Calculated properties

We ran DFT (r2SCAN) on rhombohedral Cr2Ba6O9 (#155) and found that its volume of the unit cell (hexagonal axes, 51 atoms) is 1003 Å³.

We ran r2SCAN+rVV10 on tetragonal AmRbSe4 (#125) and found that its volume of the unit cell is 341.2 Å³, its number of atoms in the cell is 12 and its volume per atom is 28.43 Å³.